Computed values

DFT (LDA) run on Hf3Fe4In (space group R-3m, No. 166) (remark: doubtful: it includes the strain energy of another functional's geometry) finished: formation enthalpy = -0.27 eV/atom
DFT-r2SCAN run on Ba2PbB6O12 (space group R-3c, No. 167) finished: mean on-site interatomic force constant (IFC) for Ba = 89 N/m, mean on-site interatomic force constant (IFC) for Pb = 105 N/m, mean on-site interatomic force constant (IFC) for B = 649 N/m, mean on-site interatomic force constant (IFC) for O = 382 N/m
DFT-r2SCAN run on Zn17Al2 (space group R-3m, No. 166) finished: ε2 at 3 eV excluding the intraband (Drude) term = 8.4, ε2 at 5 eV excluding the intraband (Drude) term = 1.9
r2SCAN+rVV10 run on amorphous TaAlBaOx (Ta:Al:Ba = 71:18:11) (remark: a learned potential made the glass) finished: Cahill–Pohl κ_min at 300 K = 0.76 W m⁻¹ K⁻¹, glass-limit thermal conductivity from Cahill's formula for T ≫ ΘD = 0.81 W m⁻¹ K⁻¹, P-wave velocity VP = 4.08 km s⁻¹, transverse sound speed cT = 2.24 km s⁻¹
r2SCAN + SOC run on IrAsS (space group Pmn21, No. 31) finished: spin splitting ΔEVB = 110 meV, conduction-band spin splitting Δc = 0.00 meV
DFT-r2SCAN run on Ru2O5(001) (space group C2/c, No. 15), top layer O, then O finished: γ_surf = 1.43 J/m^2
r2SCAN+rVV10 run on Er2Te5O13 (space group P-1, No. 2) finished: first-neighbor distance r(Te–O) = 1.86 Å, first-neighbor distance r(Er–O) = 2.17 Å
DFT-r2SCAN run on Sc3GeSe2 (space group Immm, No. 71) finished: electrical resistivity along the a axis at 300 K = 21 μΩ·cm, electrical resistivity along the b axis at 300 K = 18 μΩ·cm, ρc(300 K) = 20 μΩ·cm
vdW-DF3-opt2 run on ordered AlP0.875As0.125 (space group F-43m, No. 216) finished: mean atomic volume = 21.1 Å3/atom
DFT-r2SCAN run on PdAuZnAl (space group P4mm) finished: plasma frequency = 8.42 eV, RMS Fermi velocity = 12.4 ×10⁵ m/s, resistivity–mean free path product (ρλ) = 8.74 ×10⁻¹⁶ Ω m², plasma frequency along the direction where it is lowest = 8.25 eV, maximum plasma energy ħω_p = 8.51 eV, best-axis ρλ = 8.62 ×10⁻¹⁶ Ω m²
r2SCAN+rVV10 run on NbCu3Po4(100) (space group P-43m, No. 215) (remark: may be polar) finished: γ_surf = 0.61 J/m^2
r2SCAN+rVV10 run on C12H8N2O4S2 (space group C2/c) finished: E_above_hull = 454 meV per atom, cohesive energy Ec = 4.98 eV/atom, volumetric mass density = 1.68 g/cm^3
DFT-r2SCAN run on ScHf3(110) (space group Cmcm, No. 63) finished: γ_surf = 2.02 J/m^2
DFT-r2SCAN run on SrAgSbS3 (space group P21/m, No. 11) finished: silver electric field gradient (Vzz) = 5.16 ×10²¹ V/m², asymmetry parameter of the electric field gradient at Ag = 0.11, strontium electric field gradient (Vzz) = 4.83 ×10²¹ V/m², asymmetry parameter of the electric field gradient at Sr = 0.34, abs(CQ) for Sr = 35.6 MHz, Sr NQR frequency ν_NQR (highest line) = 5.88 MHz
DFT-r2SCAN run on RbBaCl3 (space group R-3, No. 148) finished: formation enthalpy = -2.59 eV/atom
DFT-r2SCAN run on Ca3Rh2In2 (space group Pbcm, No. 57) finished: plasma frequency = 2.03 eV, RMS Fermi velocity = 2.69 ×10⁵ m/s, resistivity–mean free path product (ρλ) = 35.1 ×10⁻¹⁶ Ω m², plasma frequency along the direction where it is lowest = 1.71 eV, maximum plasma energy ħω_p = 2.18 eV, best-axis ρλ = 29.6 ×10⁻¹⁶ Ω m²